DFT results

formula	symmetry	functional	formation energy from the elements [eV/atom]
Al6GaAs5P2	R3m, rhombohedral	PET-MAD-S 1.6 (machine-learned potential)	-0.62
Cs4PoO4	P-1, triclinic	r²SCAN+rVV10	-1.44
BaSrLa2Ag8	Immm	PET-MAD-S 1.6 (machine-learned potential)	-0.31
Cd2Ba5Sb4O2	C2/m, monoclinic	r²SCAN+rVV10	-1.56